Computed values

compound	symmetry	functional	total magnetic moment [μB/formula unit]
Al2 Ga4 O9	P3̄c1	DFT (r2SCAN)	0.00
Ca1 Co2 P2	I4/mmm	DFT (PBE)	1.18
Ba2 Ni1 Si3	P6̄2m	DFT (PBE)	0.00
LiFe2Ir4Ga	I41/amd	DFT (r2SCAN)	8.39